chromium germanide (Cr7Ge) (Pm-3, cubic) | PET-OMat-S (machine-learned potential) | G_VRH 102.2 GPa | Young's modulus (Voigt–Reuss–Hill average) 265.3 GPa | stiffness matrix element C11 386.8 GPa | stiffness matrix element C12 134.7 GPa | stiffness matrix element C44 88.80 GPa | Poisson's ratio (Hill) 0.298
NiTiGe half-Heusler | HSE06 | G_VRH 94.85 GPa | Young's modulus (Voigt–Reuss–Hill average) 238.6 GPa | stiffness matrix element C11 270.0 GPa | stiffness matrix element C12 111.5 GPa | stiffness matrix element C44 107.0 GPa | Poisson's ratio (Hill) 0.258
intermetallic Nb2MoAl (Ama2, orthorhombic) | PET-OMAD-S (machine-learned potential) | G_VRH 72.17 GPa | Young's modulus (Voigt–Reuss–Hill average) 188.9 GPa | largest normal-mode wavenumber at the simulation cell's Brillouin-zone center 311.8 cm-1 | Poisson's ratio (Hill) 0.309 | longitudinal wave velocity of the polycrystalline aggregate 5.751 km/s | shear sound speed (polycrystalline) 3.025 km/s
MgZnSi2Sb4 (I-4) | PET-MAD-S 1.6 (machine-learned potential) | G_VRH 26.41 GPa | Young's modulus (Voigt–Reuss–Hill average) 67.39 GPa | stiffness matrix element C11 75.86 GPa | stiffness matrix element C12 38.39 GPa | stiffness matrix element C13 38.15 GPa | stiffness matrix element C33 70.48 GPa